Si₂GeC (space group P4̄m2) / r2SCAN (remark: doubtful: the cell and its end members may not have kept one structure) / formation energy referenced to the F4̄3m phases of SiC and SiGe 454.9 meV per atom
LaY (space group R3̄m) / isotropic Eliashberg theory in PBEsol / Tc (isotropic Migdal–Eliashberg) 3.0 K [experimental value: LaY (phase not stated): superconducting temperature = 1.7 K]
LuTaO4 (space group P2/c) / HSE06 / calculated energy band gap 5.72 eV
NbW₂ (space group P3̄m1) / PBEsol / density of states within about 0.2 eV of the Fermi energy 0.442 states/eV per atom / mean Fermi velocity ⟨vF⟩ 8.033 10⁵ m/s / direction-averaged Drude plasma frequency 7.768 eV / in-plane Drude plasma frequency 7.801 eV / intraband plasma energy for polarisation parallel to the c axis 7.701 eV / product of resistivity and electron mean free path, averaged over directions 7.904 10⁻¹⁶ Ω m²
RbK₂TbCl₆ (space group R3) / r2SCAN / electronic dielectric constant 2.38 / lowest optical phonon frequency ω_opt(Γ) 36 cm⁻¹ / frequency of the highest optical mode at the Γ point (LO–TO splitting included) 271 cm⁻¹ / mean polar phonon frequency 61 cm⁻¹
Pd₃Te₂ (space group Cmcm) / r2SCAN / calculated density 9.62 g/cm³ / cohesive energy per atom 3.70 eV per atom / total density of states (TDOS) at EF 0.53 per eV per atom [experimental value: density = 9.87 g/cm³ (Rh3Te2 type, X-ray density, X-ray diffraction)]
ZrTi3C2F4 (space group Pm) / r2SCAN+rVV10 / E_f -2.43 eV per atom
Na₂₀Sr₆P₃ (space group P3̄), wavelength: 633, thickness: 10 / r2SCAN / a* (CIE 1976 L*a*b*) 6 / b* (yellowness/blueness) 25 / chroma C* 25 / integrated solar absorptance A_sol of an optically flat surface 23 % / T_vis (daylight, 10 nm thick film) 83 % / photon-energy span of the hyperbolic band 0.20 eV